## Y6C3S2 (space group #12)
r²SCAN results
EFG V_zz (S): -0.48 ×10²¹ V/m²
EFG asymmetry parameter η at the S site: 0.16
S quadrupolar coupling constant C_Q (absolute value): 0.798 MHz
frequency of the uppermost S NQR line: 0.401 MHz

## Sc4ZrSb5 (space group #71)
r2SCAN+rVV10 results
EFG V_zz (Zr): -1.43 ×10²¹ V/m²
EFG asymmetry parameter η at the Zr site: 0.23
Zr quadrupolar coupling constant C_Q (absolute value): 6.07 MHz
frequency of the uppermost Zr NQR line: 1.80 MHz